Simulation summary

Q: What does DFT (r2SCAN) give for cubic VBaO3?
A: The hull distance is 78 meV/atom, the E_coh is 6.00 eV per atom, the N(EF) is 0.30 per eV per atom, the unrenormalized Sommerfeld coefficient γ0 is 3.50 mJ/(mol K²) and the mass per unit volume is 6.44 g/cm^3.

Q: What does DFT (r2SCAN) give for InMg2Ba3 (#65)?
A: The hull distance is 61 meV/atom, the E_coh is 2.21 eV per atom, the N(EF) is 0.75 per eV per atom, the unrenormalized Sommerfeld coefficient γ0 is 10.56 mJ/(mol K²) and the mass per unit volume is 3.92 g/cm^3.

Q: What does DFT (r2SCAN) give for WNb6Ta (#38)?
A: The hull distance is 24 meV/atom, the E_coh is 6.82 eV per atom, the N(EF) is 1.16 per eV per atom, the unrenormalized Sommerfeld coefficient γ0 is 21.92 mJ/(mol K²), the mass per unit volume is 10.82 g/cm^3 and the formation energy with SOC is -0.001 eV per atom.

Q: What does DFT (r2SCAN) give for Mn9TaHf2 (#166)?
A: The hull distance is 136 meV/atom, the E_coh is 4.13 eV per atom, the N(EF) is 0.71 per eV per atom, the unrenormalized Sommerfeld coefficient γ0 is 20.0 mJ/(mol K²), the mass per unit volume is 9.51 g/cm^3 and the formation energy with SOC is 0.017 eV per atom.

Task: estimate the DFT (r2SCAN) result for SnEu2 (#194).
Answer: hull distance 0.0 meV/atom, E_coh 3.28 eV per atom, N(EF) 0.39 per eV per atom, unrenormalized Sommerfeld coefficient γ0 2.76 mJ/(mol K²), mass per unit volume 7.26 g/cm^3 and formation energy with SOC -0.745 eV per atom

Task: estimate the DFT (r2SCAN) result for HfPd3In2 (Cmmm).
Answer: hull distance 32 meV/atom, E_coh 4.57 eV per atom, N(EF) 0.30 per eV per atom, unrenormalized Sommerfeld coefficient γ0 4.26 mJ/(mol K²), mass per unit volume 11.32 g/cm^3 and formation energy with SOC -0.660 eV per atom

Task: estimate the r2SCAN+rVV10 result for TlSe2Cl6 (#15).
Answer: hull distance 126 meV/atom, E_coh 2.27 eV per atom, N(EF) 0.24 per eV per atom, unrenormalized Sommerfeld coefficient γ0 5.04 mJ/(mol K²), mass per unit volume 3.56 g/cm^3 and formation energy with SOC -0.517 eV per atom

Q: What does DFT (r2SCAN) give for Ni2Co5 (#12)?
A: The hull distance is 24 meV/atom, the E_coh is 4.70 eV per atom, the N(EF) is 0.79 per eV per atom, the unrenormalized Sommerfeld coefficient γ0 is 13.09 mJ/(mol K²) and the mass per unit volume is 9.17 g/cm^3.

Q: What does DFT (r2SCAN) give for RhNi3Sr2Ge4 (#115)?
A: The hull distance is 51 meV/atom, the E_coh is 4.40 eV per atom, the N(EF) is 0.49 per eV per atom, the unrenormalized Sommerfeld coefficient γ0 is 11.4 mJ/(mol K²) and the mass per unit volume is 7.05 g/cm^3.

Q: What does DFT (r2SCAN) give for Ni2Mn (#12)?
A: The hull distance is 54 meV/atom, the E_coh is 4.36 eV per atom, the N(EF) is 0.47 per eV per atom, the unrenormalized Sommerfeld coefficient γ0 is 3.36 mJ/(mol K²) and the mass per unit volume is 8.25 g/cm^3.

Q: What does DFT (r2SCAN) give for CrWZr (#74)?
A: The hull distance is 93 meV/atom, the E_coh is 5.69 eV per atom, the N(EF) is 0.52 per eV per atom, the unrenormalized Sommerfeld coefficient γ0 is 3.66 mJ/(mol K²), the mass per unit volume is 10.57 g/cm^3 and the formation energy with SOC is 0.033 eV per atom.

Q: What does DFT (r2SCAN) give for PdMg6Sb2 (#189)?
A: The hull distance is 44 meV/atom, the E_coh is 2.59 eV per atom, the N(EF) is 0.44 per eV per atom, the unrenormalized Sommerfeld coefficient γ0 is 9.36 mJ/(mol K²), the mass per unit volume is 4.17 g/cm^3 and the formation energy with SOC is -0.429 eV per atom.

Q: What does r2SCAN+rVV10 give for SnAg2Se2 (#15)?
A: The hull distance is 164 meV/atom, the E_coh is 3.16 eV per atom, the N(EF) is 0.02 per eV per atom, the unrenormalized Sommerfeld coefficient γ0 is 0.25 mJ/(mol K²), the mass per unit volume is 6.68 g/cm^3 and the formation energy with SOC is -0.116 eV per atom.

Q: What does DFT (r2SCAN) give for Zn2KCs3F9 (#164)?
A: The hull distance is 19 meV/atom, the E_coh is 3.60 eV per atom, the N(EF) is 0.29 per eV per atom, the unrenormalized Sommerfeld coefficient γ0 is 10.3 mJ/(mol K²) and the mass per unit volume is 4.83 g/cm^3.

Q: What does DFT (r2SCAN) give for ZnCu2Pt3 (#164)?
A: The hull distance is 10 meV/atom, the E_coh is 4.71 eV per atom, the N(EF) is 0.29 per eV per atom, the unrenormalized Sommerfeld coefficient γ0 is 4.14 mJ/(mol K²), the mass per unit volume is 15.84 g/cm^3 and the formation energy with SOC is -0.306 eV per atom.

Q: What does DFT (r2SCAN) give for Sn3Ag2Ca (#71)?
A: The hull distance is 111 meV/atom, the E_coh is 3.11 eV per atom, the N(EF) is 0.39 per eV per atom, the unrenormalized Sommerfeld coefficient γ0 is 5.46 mJ/(mol K²), the mass per unit volume is 6.93 g/cm^3 and the formation energy with SOC is -0.170 eV per atom.